Simulation summary

We ran PET-OMat-S (machine-learned potential) on CaRh3SrZn (R3m, #160) and found that its cell volume V (hexagonal axes, Z = 3) is 341.0 Å³.

We ran CHGNet 0.3.0 (machine-learned potential) on Na2O6OsV (R-3, #148) and found that its cell volume (hexagonal axes) is 329.8 Å³ and its number of formula units Z is 3.

We ran PBEsol on Ag3Au5 (I4/mmm) and found that its volume of the unit cell is 269.0 Å³, its number of atoms in the cell is 16 and its volume per atom is 16.81 Å³.

When Al2FeSe4 (P-3m1, #164) is calculated with r2SCAN+rVV10, the unit-cell volume is 162.4 Å³, the number of formula units Z is 1 and the volume per atom is 23.20 Å³.

We ran PBEsol on Au2CdGeTe4 (I-42m, #121) and found that its unit-cell volume is 498.5 Å³, its number of atoms in the cell is 16 and its volume per atom is 31.16 Å³.

When Br5Pb2Rb (I4/mcm, #140) is calculated with r2SCAN+rVV10, the unit cell volume (32 atoms) is 1016 Å³.

We ran PBEsol on NaNbO3 (R3m, #160) and found that its cell volume (hexagonal axes, 15 atoms) is 184.8 Å³.

We ran r2SCAN+U on I3RbV (P6_3/mmc, #194) and found that its conventional cell volume (10 atoms) is 392.3 Å³ and its volume per atom is 39.23 Å³.

We ran r2SCAN on Ir4La8Pd (C2/m, #12) and found that its cell volume (26 atoms) is 818.0 Å³.

When monteponite (CdO) is calculated with r2SCAN, the cell volume (Z = 4) is 105.4 Å³.

When Ge3SSeTe (Cm) is calculated with LDA, the unit cell volume is 265.9 Å³, the number of formula units Z is 2 and the volume per atom is 22.16 Å³.

We ran r2SCAN on C9Hf14Zr2 (R-3m, #166) and found that its unit cell volume (hexagonal axes, Z = 3) is 1194 Å³.